1. NiTi3 in P4/mmm: HSE06 formation energy per atom -0.1 eV per atom